DFT results

Compound  Symmetry  Functional  Result
Ba₂Pt₆SbP  #12  r²SCAN  Fermi-level DOS projected onto Ba 5d orbitals (per eV per Ba atom) 0.26; Fermi-level DOS projected onto Pt 5d orbitals (per eV per Pt atom) 0.28; Fermi-level DOS projected onto Sb 5s orbitals (per eV per Sb atom) 0.046; Fermi-level DOS projected onto Sb 5p orbitals (per eV per Sb atom) 0.38; Fermi-level DOS projected onto P 3p orbitals (per eV per P atom) 0.24
Sc2AgGa3  Pmm2  r²SCAN  Fermi-level DOS projected onto Sc 3d orbitals (per eV per Sc atom) 0.97; Fermi-level DOS projected onto Ag 4d orbitals (per eV per Ag atom) 0.063; Fermi-level DOS projected onto Ga 4s orbitals (per eV per Ga atom) 0.024; Fermi-level DOS projected onto Ga 4p orbitals (per eV per Ga atom) 0.24
Ba₃Pd₂In₉  #71  r²SCAN  Fermi-level DOS projected onto Ba 5d orbitals (per eV per Ba atom) 0.51; Fermi-level DOS projected onto Pd 4d orbitals (per eV per Pd atom) 0.21; Fermi-level DOS projected onto In 5s orbitals (per eV per In atom) 0.051; Fermi-level DOS projected onto In 5p orbitals (per eV per In atom) 0.35
Ni₈Zn₂Sn  #12  r²SCAN  Fermi-level DOS projected onto Ni 3d orbitals (per eV per Ni atom) 0.84; Fermi-level DOS projected onto Zn 3d orbitals (per eV per Zn atom) 0.012; Fermi-level DOS projected onto Sn 5s orbitals (per eV per Sn atom) 0.057; Fermi-level DOS projected onto Sn 5p orbitals (per eV per Sn atom) 0.23